Formula, Symmetry, Functional, Result
trigonal AgPbBiTe3, "P3m1, #156", r2SCAN+rVV10, volume of the unit cell (6 atoms) 185.0 Å³
tetragonal LaNiGe2Sn, "I4mm, #107", PBEsol, volume of the unit cell (Z = 2) 200.4 Å³; volume per atom 20.04 Å³
tetragonal UHg2Zn2, "I4/mmm, #139", PBE, volume of the unit cell (10 atoms) 221.0 Å³; volume per atom 22.10 Å³
triclinic Cs4MnW4Tc3O18F6, "P1, #1", r2SCAN+U, volume of the unit cell 565.2 Å³; number of formula units Z 1
SnClF, P63/mmc, LDA, volume of the unit cell 178.5 Å³; number of formula units Z 2; volume per atom 29.74 Å³
trigonal BaAlAsPO8, "P3m1, #156", HSE06, volume of the unit cell (Z = 1) 171.3 Å³; volume per atom 14.27 Å³
tetragonal HfCoIn5, "P4/mmm, #123", PET-OMat-S (machine-learned potential), volume of the unit cell 149.2 Å³; number of formula units Z 1
tetragonal SrAu4Al8Si, "P4mm, #99", r²SCAN, volume of the unit cell (Z = 1) 264.2 Å³
Zn2MnNbO6, P1, PBEsol, volume of the unit cell (Z = 1) 105.8 Å³
α-ZnP2, P43212, r²SCAN, volume of the unit cell (Z = 8) 471.6 Å³
monoclinic ordered PbSi0.25Ge0.75, "Pm, #6", PBE, volume of the unit cell (8 atoms) 258.8 Å³
hexagonal Th7Os3, "P6_3mc, #186", r²SCAN, volume of the unit cell (20 atoms) 551.4 Å³
trigonal TaTiMo, "P3m1, #156", r²SCAN, volume of the unit cell (Z = 1) 50.15 Å³
orthorhombic MgSn5O6, "Pmm2, #25", rVV10, volume of the unit cell 223.1 Å³; number of formula units Z 1
trigonal MgHg5Se4Te2, "P31m, #157", r²SCAN, volume of the unit cell 371.2 Å³; number of formula units Z 1
tetragonal MgGa2Te4, "P-42m, #111", r2SCAN+rVV10, volume of the unit cell (7 atoms) 222.7 Å³